- IrNaP [P4/nmm, tetragonal]: Ziman's formula (on r²SCAN's electron-phonon coupling, with PBEsol's spin-orbit correction) temperature coefficient of the phonon-limited resistivity at 300 K (r2SCAN, with any spin-orbit correction) 0.363 % per K